compound  space group  case  functional  exfoliation energy (HSE06, no vdW correction) [meV/Å^2]
LiBiO2 (lithium bismuth oxide)  Ibam, orthorhombic  scheme: MBD-FI, parts: layers  HSE06 without dispersion (on r2SCAN+rVV10's structures)  3.2